Crystal; Space group; Theory; Result
ZrSHCl; R3m; r2SCAN+D3(BJ); "cell volume (hexagonal axes) 203.0 Å³; number of formula units Z 3"
BaPrAlO4; I4mm; SCAN+rVV10; "cell volume 184.1 Å³; number of formula units Z 2"
WMnCoIr; Pmmm; r²SCAN; "cell volume 52.56 Å³; number of atoms in the cell 4; volume per atom 13.14 Å³"
ScInSe2; R-3m; HSE06; "cell volume (hexagonal axes, 12 atoms) 307.6 Å³; volume per atom 25.63 Å³"
TaTiW2Mo2; I4/mmm; PET-OMat-S (machine-learned potential); "cell volume 389.5 Å³; number of formula units Z 4"
GaAl2Sb3; P3m1; LDA; "cell volume 169.1 Å³; number of atoms in the cell 6"
Hf2Zr6Pd3Ag; P4/mmm; r²SCAN; cell volume (12 atoms) 241.9 Å³
TiNiSi2; Pmn21; PBE; "cell volume 104.9 Å³; number of formula units Z 2"
ZnIn3N4; P-43m; r²SCAN; cell volume (8 atoms) 117.2 Å³
ScCoBN; P4/nmm; PBEsol; "cell volume (8 atoms) 78.27 Å³; volume per atom 9.783 Å³"
ordered Hf0.4Zr0.6O2; Imm2; r²SCAN; "cell volume (30 atoms) 331.5 Å³; volume per atom 11.05 Å³"
Ag2HfS2Se; C2/m; PBEsol; "cell volume 519.4 Å³; number of atoms in the cell 24"